DFT results

Calculations on BaPaO3 [Pm-3m] with r2SCAN yield a largest atomic moment of 0.73 μB, a magnetisation of 0.00 T and a lead of parallel spins over the best other order of -4 meV per magnetic atom.
With DD-RSH-CAM, we obtain for the V_O defect in molybdenum trioxide (MoO3) [Pna2_1] (site 4a at 0.25 0.77 0.54) (remark: further charges may be stable) a transition level above valence band (+2/+1) of 3.07 eV and a transition level below conduction band (+2/+1) of 0.83 eV.
With r2SCAN, we obtain for the neutral V_Ta defect in lacunar spinel GaSe8Ta4 (Ta-rich) (remark: Another defect let the crystal relax to a form that is 6 meV per atom lower, so the crystal may be unstable, though in a metal so small a gain may come from the sampling of k-points) a unrelaxed formation energy of 1.92 eV.
With r2SCAN, we obtain for InSbTi6 [Amm2] a bulk modulus of 114 GPa.
With r2SCAN, we obtain for CoRh3Pt12 [P4/mmm] a nearest neighbours (Co–Pt) of 2.73 Å, a nearest neighbours (Pt–Pt) of 2.73 Å and a nearest neighbours (Rh–Pt) of 2.75 Å.
Calculations on BeSe2Zn [R3m] with HSE06 yield a calculated least direct gap of 3.40 eV, a calculated band gap with spin-orbit coupling of 3.21 eV and a calculated least direct gap with spin-orbit coupling of 3.25 eV.
Calculations on Al3Li2NiY3 [P-62m] with r2SCAN+rVV10 yield a net moment of 0.25 μB/atom.
With r2SCAN, we obtain for Ba5O14V5(10-10) [P-3m1] (terminated by O (out of Ba2VO2) over Ba2VO2 and O, from the bulk band edges) a surface ionization energy of 2.90 eV.
With r2SCAN, we obtain for ClGdO4S [P2_1/c] (at 300 K) a frequency below which heat is carried in 100 nm grains (90%) of 200 cm-1.
With r2SCAN+rVV10 shifted to the HSE06 gap, we obtain for AlISe [Pca2_1] a refractive index at long wavelengths of 2.16, an electronic permittivity of 4.66, a refractive index at 589 nm of 2.25, a birefringence at long wavelengths of 0.082, a birefringence at 589 nm of 0.095 and a Abbe number of 17.
With PET-OMAD-S (machine-learned potential), we obtain for GeMgNa2Te4 [I-42m] an elastic constant C44 of 7.78 GPa and a Poisson's ratio (Hill average) of 0.330.
With r2SCAN+rVV10 with HSE06 band edges, we obtain for Sc on Zr's site in 1T-ZrSe2 [P-3m1] (in the growth that favours it most) a formation energy with Fermi level at valence band top (charge 0) of 0.72 eV and a formation energy with Fermi level at valence band top (charge -1) of 0.72 eV.
With r2SCAN, we obtain for CaCuO2 [P4/mmm] a strongest Raman line efficiency of 0 ×10⁻⁹ per cm per sr and a total Raman efficiency of 0 ×10⁻⁹ per cm per sr.
Calculations on ordered Cd0.2Mg0.4Zn0.4S0.2Te0.8 [Cm] with SG4 yield a hole mass (harmonic mean over directions) of 0.463 m_e and an energy of mixing from CdZn4STe4 and CdMg4STe4 in the Imm2 structure of 9.212 meV/atom.
Calculations on negative charge carriers (e⁻) in O9Sr3W2 [R-3c] with HSE06 with spin–orbit coupling (remark: The electrons are so heavy that they may hop rather than move in bands, which the calculation assumes) yield a Seebeck coefficient at 300 K (doping 1e+18 per cm³) of -754 μV/K, a Seebeck coefficient at 300 K (doping 1e+19 per cm³) of -556 μV/K, a Seebeck coefficient at 300 K (doping 1e+20 per cm³) of -357 μV/K and a Seebeck coefficient at 300 K (doping 1e+21 per cm³) of -155 μV/K.
Calculations on Sb2ScSr2 [Ibam] with r2SCAN+rVV10 yield an energy above hull of 74 meV/atom, a cohesive energy of 3.84 eV/atom, a density of 4.44 g/cm³ and a formation energy with spin-orbit coupling of -1.106 eV/atom.
Calculations on CdCu2S2Se2Si [Fmm2] (at 600 K) with r2SCAN yield a median free path (heat carriers) of 41 nm, a median speed (heat carriers) of 2.1 km/s and a median lifetime (heat carriers) of 14 ps.
Calculations on C22H14BrN3 [Cc] with r2SCAN+rVV10 yield an electrons per atom (filled shells, C 2p) of 2.7, a band centre from the valence band top (filled shells, C 2p) of -4.97 eV, an electrons per atom (filled shells, H 1s) of 0.7, a band centre from the valence band top (filled shells, H 1s) of -5.91 eV, an electrons per atom (filled shells, N 2p) of 3.7 and a band centre from the valence band top (filled shells, N 2p) of -4.24 eV.
With r2SCAN+rVV10, we obtain for MgCd3Te4 [P-43m] a specific heat at 300 K of 0.222 J/(g K).
Calculations on BaGeSi [P2_13] with SevenNet-0 (machine-learned potential) yield a volume of 27.6 Å³/atom.
With r2SCAN+rVV10, we obtain for WC(10-10) [P-6m2] on a W2C(101) [Pbcn] substrate, coincidence cell 2 a work of separation of 5.01 J/m², a shortest distance across of 1.56 Å and a contact potential of 0.820 eV.
With AM05, we obtain for AlO8TlW2 [P-3m1] (remark: doubtful) a mean electron mass of 2.82 m_e.
Calculations on Bi3Y4 [I-43d] with r2SCAN+rVV10 yield a sizes of spin moments (with spin-orbit coupling, Y) of 0.37 μB and a net spin moment (with spin-orbit coupling) of 2.96 μB per formula unit.
With PBEsol, we obtain for NiPd3Cu2 [P-3m1] a volume of 12.9 Å³/atom.